Q: What does MEAM (force field) give for MnFeCo6 (space group Fm-3m)?
A: The volume of the conventional unit cell (32 atoms) is 360.0 Å³.

Task: estimate the DFT-r2SCAN result for BeCd3STe3 (space group R3m).
Answer: unit cell volume (hexagonal axes, 24 atoms) 706.6 Å³

Task: estimate the DFT-r2SCAN result for CuIn3 (space group P4/mmm).
Answer: conventional cell volume 85.88 Å³ and number of formula units Z 1

Task: estimate the revPBE+D3(BJ) result for InGaN2 (space group P3m1).
Answer: volume of the unit cell (4 atoms) 53.78 Å³ and volume per atom 13.44 Å³

Q: What does r²SCAN+rVV10 give for AcSbS3 (space group P21/m)?
A: The unit-cell volume (Z = 2) is 258.3 Å³ and the volume per atom is 25.83 Å³.

Task: estimate the GFN1-xTB (tight binding) result for GeSi3 (space group Pmn21).
Answer: volume of the conventional unit cell 180.4 Å³ and number of atoms in the cell 8

Task: estimate the Stillinger-Weber (force field) result for Cd3HgTe4 (space group P-43m).
Answer: unit cell volume (8 atoms) 271.3 Å³ and volume per atom 33.91 Å³

Q: What does MACE-MPA-0 (machine-learned potential) give for MnNiP (space group P-62m)?
A: The unit cell volume (9 atoms) is 102.1 Å³.

Task: estimate the r²SCAN+rVV10 result for PtRh2Se5 (space group C2/c).
Answer: cell volume V 608.6 Å³ and number of atoms in the cell 32

Task: estimate the GFN1-xTB (tight binding) result for Ag4BrCl3 (space group Pm-3m).
Answer: unit-cell volume 181.0 Å³, number of formula units Z 1 and volume per atom 22.62 Å³

Task: estimate the r²SCAN+rVV10 result for HfNi2Si2 (space group I4/mmm).
Answer: volume of the unit cell 132.4 Å³, number of formula units Z 2 and volume per atom 13.24 Å³

Q: What does rVV10 give for Ge2S2SeTe (space group P3m1)?
A: The cell volume is 140.8 Å³ and the number of formula units Z is 1.

Task: estimate the DFT-PBE result for Be3La2AsP3 (space group P-6m2).
Answer: cell volume V 204.5 Å³ and number of formula units Z 1

Q: What does DFT-PBEsol give for V2AlGaO6 (space group R3)?
A: The volume of the conventional unit cell (hexagonal axes, 30 atoms) is 285.7 Å³.

Q: What does PET-OMat-S+D3(BJ) (machine-learned potential) give for Ag3Ga2AlS6 (space group I-4)?
A: The unit-cell volume (Z = 4) is 1012 Å³.

Q: What does SevenNet-l3i5 (machine-learned potential) give for Y2Sc4In2PN (space group I4/mmm)?
A: The cell volume (Z = 2) is 439.8 Å³.

Q: What does DFT-PBEsol give for Al2Si2O7 (space group C2/m)?
A: The volume of the conventional unit cell (Z = 2) is 215.3 Å³.

Q: What does DFT-r2SCAN give for Th5AsSe4 (space group Immm)?
A: The unit cell volume (20 atoms) is 528.6 Å³.

Q: What does optB86b-vdW give for PdFe (space group Pm-3m) (remark: not the ground state)?
A: The cell volume V (Z = 1) is 27.54 Å³.

Q: What does DFT-PBE give for PbSnSeTe (space group R3m)?
A: The unit cell volume (hexagonal axes) is 378.1 Å³, the number of formula units Z is 3 and the volume per atom is 31.51 Å³.

Q: What does DFT-r2SCAN give for BaMnAsH (space group P4/nmm)?
A: The cell volume V is 174.1 Å³, the number of formula units Z is 2 and the volume per atom is 21.76 Å³.

Q: What does DFT-r2SCAN give for Pd2AuSn2 (space group P3m1)?
A: The unit cell volume (5 atoms) is 97.55 Å³ and the volume per atom is 19.51 Å³.

Task: estimate the DFT-r2SCAN result for Mg4Ag3Au (space group R-3m).
Answer: unit cell volume (hexagonal axes) 428.2 Å³ and number of atoms in the cell 24

Task: estimate the r²SCAN+rVV10 result for Cu2Mg2Hg3CdGa2Te10 (space group C2).
Answer: unit cell volume (40 atoms) 1247 Å³ and volume per atom 31.18 Å³

Q: What does MACE-MPA-0 (machine-learned potential) give for Pb2GeO4 (space group Pmc21) (remark: doubtful: it relaxed to a cell whose proportions differ from the given one's by over 8%)?
A: The cell volume V (Z = 4) is 517.0 Å³ and the volume per atom is 18.46 Å³.

Q: What does DFT-r2SCAN give for CaPdF4 (space group I4/mcm)?
A: The conventional cell volume is 321.8 Å³ and the number of atoms in the cell is 24.

Task: estimate the HSEsol result for BaMnAs (space group P4/nmm) (remark: doubtful: it relaxed to a cell whose proportions differ from the given one's by over 8%).
Answer: unit cell volume (6 atoms) 178.9 Å³

Q: What does DFT-HSE06 give for TiPtCuIn (space group F-43m)?
A: The conventional cell volume is 252.9 Å³ and the number of formula units Z is 4.

Q: What does PET-OMat-S (machine-learned potential) give for tetragonal silicon disulfide?
A: The unit cell volume is 279.2 Å³, the number of atoms in the cell is 12 and the volume per atom is 23.26 Å³.

Task: estimate the SevenNet-l3i5 (machine-learned potential) result for Mn2Fe2Co (space group Cm).
Answer: cell volume V 109.3 Å³, number of atoms in the cell 10 and volume per atom 10.93 Å³

Q: What does DFT-HSE06 give for CuMnBr4 (space group I-4)?
A: The unit-cell volume (Z = 2) is 410.6 Å³ and the volume per atom is 34.22 Å³.

Q: What does r²SCAN+D4 give for LaTeI (space group R-3m)?
A: The cell volume (hexagonal axes, Z = 6) is 751.3 Å³ and the volume per atom is 41.74 Å³.